Calculated properties

## CaInBr3 (Pnma, no. 62)
PBEsol results
unit cell volume (Z = 4): 631.3 Å³

## K5Ba3Bi4Hf4O24 (P-43m, no. 215)
LDA results
unit cell volume (Z = 1): 558.4 Å³

## MgZn2O3 (I-4m2, no. 119)
PET-MAD-S 1.6 (machine-learned potential) results
unit cell volume (Z = 2): 141.6 Å³

## MgBe2Zn2S5 (R3m, no. 160)
GAM results
unit cell volume (hexagonal axes): 562.7 Å³
number of atoms in the cell: 30

## marcasite-type RuSb2
PBE results
unit cell volume: 130.8 Å³
number of formula units Z: 2
volume per atom: 21.80 Å³

## AuAgSb (F-43m, no. 216)
r²SCAN results
unit cell volume: 272.7 Å³
number of atoms in the cell: 12

## K4HBr3 (P4/mmm, no. 123)
PBEsol results
unit cell volume (Z = 1): 265.1 Å³
volume per atom: 33.13 Å³

## AgInTe2 (I-42d, no. 122)
HSE06+D3 results
unit cell volume (16 atoms): 517.1 Å³
volume per atom: 32.32 Å³

## full-Heusler NbNi2Sn
PET-OMat-S (machine-learned potential) results
unit cell volume (Z = 4): 237.5 Å³

## ZnTiIrGa (F-43m, no. 216)
SevenNet-l3i5 (machine-learned potential) results
unit cell volume: 232.7 Å³
number of formula units Z: 4
volume per atom: 14.54 Å³

## MgCd2HgS2Se2 (Pm, no. 6)
PET-OMAD-S (machine-learned potential) results
unit cell volume: 207.7 Å³
number of formula units Z: 1

## Hf4AgN2S (P-6m2, no. 187)
PET-OMat-S (machine-learned potential) results
unit cell volume: 122.5 Å³
number of formula units Z: 1

## Ni4Co4CN (P4/mmm, no. 123)
MACE-MPA-0 (machine-learned potential) results
unit cell volume (10 atoms): 101.6 Å³

## Ni2CuSn (P6_3/mmc, no. 194)
PBEsol results
unit cell volume: 109.2 Å³
number of atoms in the cell: 8

## B4N4H3F3 (R3, no. 146)
r2SCAN+rVV10 results
unit cell volume (hexagonal axes): 372.5 Å³
number of atoms in the cell: 42

## YPt (Pm-3m)
MS-B86bl results
unit cell volume: 42.26 Å³
number of formula units Z: 1
volume per atom: 21.13 Å³

## Cu2S (Fm-3m)
r²SCAN results
unit cell volume: 169.0 Å³
number of formula units Z: 4

## wurtzite GaN
PET-MAD-S 1.6+D3(BJ) (machine-learned potential) results
unit cell volume (Z = 2): 45.07 Å³

## CuGaSn2O6 (R3)
HSEsol+SOC results
unit cell volume (hexagonal axes, 30 atoms): 328.8 Å³
volume per atom: 10.96 Å³

## Na3Li2Ca3N2 (P-4m2, no. 115)
r²SCAN results
unit cell volume: 252.6 Å³
number of formula units Z: 1

## Na2PtS2 (Immm, no. 71)
r2SCAN+SOC results
unit cell volume: 199.1 Å³
number of atoms in the cell: 10

## LiAlO2 (Pna2_1, no. 33)
r²SCAN results
unit cell volume (16 atoms): 160.8 Å³

## CaY2Al (P4/mmm, no. 123)
r²SCAN results
unit cell volume: 122.2 Å³
number of formula units Z: 1

## AgCuRuF6 (P42nm)
r²SCAN results
unit cell volume: 244.8 Å³
number of atoms in the cell: 18